DFT results

Calculations on Mg₃Te₂S (#8) with rVV10 yield a volume per atom of 30.2 Å³/atom.

Calculations on La₄RhIrTe₂ (#10) with r2SCAN+rVV10 yield a density of states at the Fermi level of 0.66 per eV per atom.

With r2SCAN+rVV10 with HSE06 band edges, we obtain for rhombohedral MgAl₂Se₄(0001) covered by hexagonal MoTe₂(0001) a hole barrier from MoTe₂ into MgAl₂Se₄ of 0.444 eV and an electron barrier from MgAl₂Se₄ into MoTe₂ of -0.306 eV.

With MACE-MPA-0 (machine-learned potential), we obtain for Ga₂GeTe (#39) a polycrystalline transverse sound velocity of 1.917 km s⁻¹ and a θD from elastic constants of 211.6 K.

With DFT-r2SCAN, we obtain for Ti₃SiN₄ (#221) an average imaginary part of the interband relative permittivity (800–2500 nm) of 20.

With DFT-r2SCAN, we obtain for Ti₂TaMoC₃ (#2) (+1% isotropic strain within the (010) plane) a D(E) averaged from about 0.4 eV below to about 0.4 eV above EF of 0.420 states/eV per atom, a strain energy Es of 3.303 meV per atom and a mean in-plane stress σ∥ (positive = tensile) of 4.411 GPa.

Calculations on Ag₂ZrTeO₆ (#148) with DFT-r2SCAN yield a Te 5p orbital occupancy per atom of 1.2, an occupied Te 5p band center relative to the valence band maximum of -6.37 eV, an O 2p orbital occupancy per atom of 5.0 and an occupied O 2p band center relative to the valence band maximum of -3.22 eV.

Calculations on ThHfN₂Se (#11) with DFT-r2SCAN yield an electron effective mass m* of 1.10 m_e.

Calculations on Cd5OS4 (I-4m2) with DFT-HSE06 yield a high-frequency relative permittivity of 5.26, a RI of 2.29, an optical anisotropy Δn of 0.022, a sub-bandgap reflectance of 0.154 and an electronic contribution to the polarizability of 32.4 Å³ per formula unit.

With DFT-r2SCAN, we obtain for TiPtSi (#62) a per-axis rms displacement of Ti atoms from equilibrium at 298 K of 0.066 Å, a per-axis rms displacement of Pt atoms from equilibrium at 298 K of 0.060 Å and a per-axis rms displacement of Si atoms from equilibrium at 298 K of 0.064 Å.

Calculations on orthorhombic SrSn(010) deposited on rhombohedral InSe(0001) with r2SCAN+rVV10 with HSE06 band edges (remark: this method failed a lab check: a barrier's change between two metals on one substrate) yield a ΦBn of -0.53 eV and a ΦBp of 1.65 eV.

Calculations on ZrReSi (#189) with DFT-r2SCAN yield a compression modulus of 221 GPa.

With DFT-PBEsol, we obtain for W₃Mo₄ (#42) (under 2 GPa) a volume per atom of 15.4 Å³/atom.

Calculations on BaCu(SO₄)₂ (#2) with r2SCAN+U yield a ΔE_hull of 27 meV per atom and a D_calc of 4.27 g/cc.

Calculations on Ba₄PdCuZn₂ (#187) with r2SCAN+rVV10 yield a ΔE_hull of 7 meV per atom, a cohesive energy Ec of 2.87 eV atom⁻¹ and a D_calc of 4.83 g/cc.

With DFT-r2SCAN, we obtain for TiCu₄Au (#216) a Ti 3d projected DOS at the Fermi level (states/eV per Ti atom) of 1.98, a Cu 3d projected DOS at the Fermi level (states/eV per Cu atom) of 0.17 and an Au 5d projected DOS at the Fermi level (states/eV per Au atom) of 0.13.

Calculations on a BaGd₂O₄(001) slab (#62) (terminated by O over O and Ba) with DFT-r2SCAN yield a vertical relaxation of surface oxygen (negative towards the centre of the slab) of -0.27 Å.

Calculations on RbH2PO4·H2O (P21/c) with DFT-HSE06 yield a calculated band gap of 7.18 eV.

With r2SCAN+U+rVV10, we obtain for Rb₂NaTiCl₆ (#12) a volume per atom of 27.4 Å³/atom.

Calculations on a BiMnGeO₅(001) slab (#15) (terminated by half a layer of Mn over O) with r2SCAN+U yield an offset of occupied surface levels above the VB edge of 0.30 eV, a depth of empty surface states below the conduction band minimum of 0.12 eV and a mean tensile surface stress (τ11 + τ22)/2 of -0.3 N/m.

Calculations on LaTaCo (#129) with DFT-r2SCAN yield an imaginary part of the dielectric constant due to interband transitions at 3 eV of 20 and an imaginary part of the dielectric constant due to interband transitions at 5 eV of 9.8.

With BLYP, we obtain for Mg₃Au₁₂In (#123) a D(E) averaged from about 0.4 eV below to about 0.4 eV above EF of 0.309 states/eV per atom.

Calculations on LiAg₄Br₅ (#87) with SevenNet-l3i5 (machine-learned potential) (remark: without LO-TO splitting) yield an ω_max(Γ) of 154 cm-1.

Calculations on C16H16N2O4S (P21) with r2SCAN+rVV10 yield a ΔE_hull of 293 meV per atom, a cohesive energy Ec of 4.88 eV atom⁻¹ and a D_calc of 1.52 g/cc.

Calculations on CaPb2UO6 (P21/c) with r2SCAN + spin-orbit coupling yield a S (undoped, τ ∝ 1/DOS, 900 K) of 952 μV K⁻¹.

With DFT-r2SCAN, we obtain for Cd₃Hg₃S₄Se₂ (#1) (m/n superlattice, m = 1, n = 1) a strong optical absorption onset E_onset at 10 μm⁻¹ of 2.016 eV, a R(589 nm) of 23.61 %, a refractive index n (λ = 589 nm) of 2.783, a refractive index n (λ = 193 nm) of 1.876 and an extinction coefficient at 193 nm of 1.718.

Calculations on YAu11Ga (C2/m) with DFT-r2SCAN yield a volume per atom of 18.7 Å³/atom.

With DFT-r2SCAN, we obtain for Y6Si5 (Ibam) a D_calc of 4.27 g/cc.

Calculations on Hf₃CP (#63) with DFT-r2SCAN yield an absorption cross section per particle volume (C_abs/V) for a small sphere immersed in water, 400 to 700 nm of 16 μm²/μm³ and an absorption cross section per particle volume (C_abs/V) for a small sphere immersed in water, 700 to 1350 nm of 4.9 μm²/μm³.

With r2SCAN+rVV10, we obtain for CuSiO₃ (copper metasilicate) (#51) a K/G of 2.04, a longitudinal wave speed cL of 4.95 km s⁻¹, a transverse wave speed cT of 2.70 km s⁻¹, a mean sound velocity vm of 3.01 km s⁻¹, a θD of 400 K and an amorphous limit of the lattice thermal conductivity of 1.2 W/m·K.

Calculations on cubic TaIr₃(100) on cubic Co₂MnGa(100), lattice match 2 with r2SCAN+rVV10 yield a work of separation W_sep of 6.68 J/m², a shortest distance across the interface of 2.58 Å and a Φ(TaIr₃) − Φ(Co₂MnGa) of 0.604 eV.

With r2SCAN-L, we obtain for Na3Mg2BiO6 (C2/m) a volume per atom of 11.5 Å³/atom.